Computed values

Q: What does MACE-MPA-0 (machine-learned potential) give for Ca2La4Co3Ni in Cm (remark: doubtful: it relaxed to a cell whose proportions differ from the given one's by over 8%)?
A: The volume of the conventional unit cell (20 atoms) is 532.3 Å³ and the volume per atom is 26.62 Å³.

Task: estimate the r2SCAN result for VCu3 in Pm-3m.
Answer: volume of the conventional unit cell 50.38 Å³ and number of atoms in the cell 4